First-principles data

rhombohedral Bi2Se3 (R-3m) by r2SCAN + SOC (remark: The undoped crystal's own electrons and holes change the coefficient by 10 μV/K or more up to 10¹⁸ per cm³ at 300 K, up to 10¹⁹ at 600 K and up to 10²⁰ at 900 K, and the second set's often at heavier doping and lower temperature too. Those values, of which some even have their sign reversed, hang on the gap, and on giving electrons and holes the same relaxation time. r2SCAN usually makes a gap too narrow. HSE06 gives these bands a gap of 0.09 eV) => Seebeck coefficient S (undoped, DOS scattering, 300 K) -63 μV K⁻¹, Seebeck coefficient S (undoped, DOS scattering, 600 K) -65 μV K⁻¹, Seebeck coefficient S (undoped, DOS scattering, 900 K) -60 μV K⁻¹
1T-SnSe2 by HSE06 + SOC => Seebeck coefficient S (undoped, DOS scattering, 600 K) -872 μV K⁻¹, Seebeck coefficient S (undoped, DOS scattering, 900 K) -635 μV K⁻¹
rhombohedral Zr2Ru3Sb2 (R3m) by HSE06 + SOC => Seebeck coefficient S (undoped, DOS scattering, 900 K) 620 μV K⁻¹
tetragonal Zn2SiTe4 (I-42m) by r2SCAN + SOC => Seebeck coefficient S (undoped, DOS scattering, 900 K) -418 μV K⁻¹
tetragonal Cu2GaAlTe4 (I-4) by r2SCAN + SOC (remark: The undoped crystal's own electrons and holes change the coefficient by 10 μV/K or more up to 10¹⁸ per cm³ at 900 K, and the second set's often at heavier doping and lower temperature too. Those values hang on the gap, and on giving electrons and holes the same relaxation time. r2SCAN usually makes a gap too narrow. HSE06 gives these bands a gap of 1.39 eV) => Seebeck coefficient S (undoped, DOS scattering, 600 K) -363 μV K⁻¹, Seebeck coefficient S (undoped, DOS scattering, 900 K) -204 μV K⁻¹
tetragonal Rh2UO6 (P42/mnm) by r2SCAN + SOC (remark: The undoped crystal's own electrons and holes change the coefficient by 10 μV/K or more up to 10¹⁹ per cm³ at 600 K and up to 10²⁰ at 900 K, and the second set's often at heavier doping and lower temperature too. Those values hang on the gap, and on giving electrons and holes the same relaxation time. r2SCAN usually makes a gap too narrow. HSE06 gives these bands a gap of 1.96 eV) => Seebeck coefficient S (undoped, DOS scattering, 300 K) 850 μV K⁻¹, Seebeck coefficient S (undoped, DOS scattering, 600 K) 461 μV K⁻¹, Seebeck coefficient S (undoped, DOS scattering, 900 K) 339 μV K⁻¹
Cd2TeS (R3m) by HSE06 + SOC => Seebeck coefficient S (undoped, DOS scattering, 300 K) -907 μV K⁻¹, Seebeck coefficient S (undoped, DOS scattering, 600 K) -491 μV K⁻¹, Seebeck coefficient S (undoped, DOS scattering, 900 K) -343 μV K⁻¹
tetragonal Ga4SnSb2Se (I-42m) by r2SCAN + SOC (remark: The undoped crystal's own electrons and holes change the coefficient by 10 μV/K or more up to 10¹⁹ per cm³ at 600 K and up to 10¹⁹ at 900 K, and the second set's often at heavier doping and lower temperature too. Those values, of which some even have their sign reversed, hang on the gap, and on giving electrons and holes the same relaxation time. r2SCAN usually makes a gap too narrow. HSE06 gives these bands a gap of 0.59 eV) => Seebeck coefficient S (undoped, DOS scattering, 300 K) -370 μV K⁻¹, Seebeck coefficient S (undoped, DOS scattering, 600 K) -181 μV K⁻¹, Seebeck coefficient S (undoped, DOS scattering, 900 K) -127 μV K⁻¹
SrCuAs (P63/mmc) by HSE06 + SOC => Seebeck coefficient S (undoped, DOS scattering, 300 K) 770 μV K⁻¹, Seebeck coefficient S (undoped, DOS scattering, 600 K) 384 μV K⁻¹, Seebeck coefficient S (undoped, DOS scattering, 900 K) 267 μV K⁻¹
hexagonal BaCuAs (P-6m2) by HSE06 + SOC => Seebeck coefficient S (undoped, DOS scattering, 600 K) 405 μV K⁻¹, Seebeck coefficient S (undoped, DOS scattering, 900 K) 273 μV K⁻¹
cubic Cu3AsS4 (P-43m) by r2SCAN + SOC (remark: The undoped crystal's own electrons and holes change the coefficient by 10 μV/K or more up to 10²¹ per cm³ at 300 K, up to 10²¹ at 600 K and up to 10²¹ at 900 K, and the second set's often at heavier doping and lower temperature too. Those values hang on the overlap, and on giving electrons and holes the same relaxation time. r2SCAN can close a real gap. HSE06 gives these bands no gap) => Seebeck coefficient S (undoped, DOS scattering, 300 K) 2 μV K⁻¹, Seebeck coefficient S (undoped, DOS scattering, 600 K) -16 μV K⁻¹, Seebeck coefficient S (undoped, DOS scattering, 900 K) -27 μV K⁻¹
Ru2As3P (Pm) by HSE06 + SOC => Seebeck coefficient S (undoped, DOS scattering, 600 K) 529 μV K⁻¹, Seebeck coefficient S (undoped, DOS scattering, 900 K) 281 μV K⁻¹
tetragonal AgInTe2 (P-4m2) by HSE06 + SOC => Seebeck coefficient S (undoped, DOS scattering, 300 K) -760 μV K⁻¹, Seebeck coefficient S (undoped, DOS scattering, 600 K) -387 μV K⁻¹, Seebeck coefficient S (undoped, DOS scattering, 900 K) -258 μV K⁻¹
hexagonal Y3CuGeSe7 (P63) by r2SCAN + SOC => Seebeck coefficient S (undoped, DOS scattering, 900 K) -546 μV K⁻¹
trigonal SrMg2BiSb (P3m1) by HSE06 + SOC => Seebeck coefficient S (undoped, DOS scattering, 600 K) 489 μV K⁻¹, Seebeck coefficient S (undoped, DOS scattering, 900 K) 288 μV K⁻¹
monoclinic Zn3TeSe2 (Cc) by r2SCAN + SOC => Seebeck coefficient S (undoped, DOS scattering, 900 K) -899 μV K⁻¹